monoclinic Mg2SnPbS2Se2 [Cm] was studied in LDA (remark: doubtful: it includes the strain energy of another functional's geometry), where its ΔH_mix relative to MgPbSSe (C2/m) and MgSnSSe (C2/m) equals 1.876 meV per atom.
Within r2SCAN, Sr2MgAg2Zn [Ibam] is found to have a visible light transmittance of a 10 nm film of 36 %, an energy width ΔE of the hyperbolic window of 0.00 eV and an avg. Im ε_inter for λ from 800 to 2500 nm of 30.
Within r2SCAN, Mg5Pd [Cmmm] is found to have an average net Bader charge per Mg atom of 1.07 e and an average net Bader charge per Pd atom of -5.17 e.
ZnHg5S2Te4 [P3m1] was studied in PBEsol, where its mean atomic volume equals 30.3 Å^3/atom.
monoclinic Sr2NiPoO6 [C2/m] was studied in r2SCAN+U, where its formation energy relative to the convex hull equals 0.0 meV per atom, its ρ equals 6.78 g/cm³ and its formation energy with SOC equals -1.919 eV per atom.
orthorhombic BaCaTaN3 [Cmcm] was studied in r2SCAN, where its hole effective mass along the c axis equals 0.47 m_e, its mh* along a equals 0.83 m_e and its hole mass along the b-axis equals 4.8 m_e.
monoclinic La2ZnGa2 [C2/m] was studied in r2SCAN, where its Ga 4s electron count per atom (filled states) equals 1.2, its mean energy of the filled gallium 4s states measured from the Fermi level equals -5.99 eV, its Ga 4p electron count per atom (filled states) equals 2.4 and its mean energy of the filled gallium 4p states measured from the Fermi level equals -1.65 eV.
Within r2SCAN, tetragonal TaV2Fe3 [P4/mmm] is found to have an electric field gradient (EFG) Vzz at tantalum nuclei of 1.91 ×10²¹ V/m², an electric field gradient asymmetry η at the tantalum nucleus of 0.00, a size of the Ta NMR quadrupolar coupling CQ of 146 MHz, a Ta NQR frequency ν_NQR (highest line) of 31.4 MHz, an electric field gradient (EFG) Vzz at vanadium nuclei of 0.05 ×10²¹ V/m² and an electric field gradient asymmetry η at the vanadium nucleus of 0.00.
tetragonal SrAuCuGe2 [I-4m2] (biaxially strained by +1.5% in the (001) plane) was studied in HSE06 (remark: without LO-TO splitting), where its highest phonon wavenumber at q = 0 (without LO–TO splitting) equals 222 cm^-1.
monoclinic Ca2Al2SiO7 [P21] was studied in r2SCAN, where its highest phonon frequency ω_max equals 1060 cm^-1, its frequency of the uppermost LO branch as q → 0 equals 1060 cm^-1, its average phonon wavenumber equals 447 cm^-1, its equivalent Debye temperature for the first phonon frequency moment equals 857 K, its max. phononic bandgap width equals 71 cm^-1 and its energy of zero-point lattice vibrations equals 83.1 meV per atom.
Within r2SCAN, LiBiHgF6 [P-31c] is found to have a formation energy relative to the convex hull of 64 meV per atom, a cohesive energy of 3.41 eV per atom, a ρ of 6.74 g/cm³ and a formation energy with SOC of -2.267 eV per atom.
Within r2SCAN+rVV10, Ba3Sr3Bi2N2 [P63/mmc] is found to have a Ba 5p electron count per atom (filled states) of 5.9, a normalized first moment of the occupied Ba 5p projected density of states about the VBM of -13.26 eV, a Bi 6s electron count per atom (filled states) of 1.8, a normalized first moment of the occupied Bi 6s projected density of states about the VBM of -9.85 eV, a Bi 6p electron count per atom (filled states) of 4.8 and a normalized first moment of the occupied Bi 6p projected density of states about the VBM of -1.40 eV.
tetragonal TaNb2W3 [P4/mmm] was studied in r2SCAN, where its heat of formation equals -0.06 eV per atom.
Within PBEsol+DMFT at 600 K with a fixed double counting, monoclinic Cr5S8 [C2/m] is found to have a DMFT magnetic-ion character of the band-edge states (lesser of the two edge values, 0 if there is no gap or a broad band defines it) of 0.00 % and a site-averaged persistent magnetic moment μ_Cr in DMFT of 2.86 μ_B.
Within r2SCAN with HSE06 band edges, Mg substituting for Al in wurtzite AlN (remark: further charges may be stable) is found to have a zero-phonon transition energy for electron capture by the q = 0 defect of 4.60 eV, a lattice relaxation energy for electron capture by the 0 charge state of 0.65 eV, an avg. phonon energy (e⁻ capture at q = 0) of 77 meV, a lower bound to the Huang-Rhys S factor for electron capture at a centre in charge state 0 of 8.5, a classical barrier height Eb for radiationless electron capture at defect charge 0 of 5.95 eV and a PL peak position for radiative electron capture by the 0 charge state of 3.95 eV.
Within r2SCAN, the (01-11) surface of Pr2O2Se [P-3m1] (ending in O over Pr, from the bulk band edges) (remark: 4f levels left out) is found to have a surface ionization potential of 5.05 eV.